Computed values

- CePtBr$_{6}$ in No. 12: r2SCAN+rVV10 electrons per atom (filled shells, Ce 5d) 2.0, electrons per atom (filled shells, Ce 4f) 1.0, band centre from the valence band top (filled shells, Ce 4f) -1.33 eV, electrons per atom (filled shells, Pt 5d) 8.7, band centre from the valence band top (filled shells, Pt 5d) -2.22 eV, electrons per atom (filled shells, Br 4p) 5.2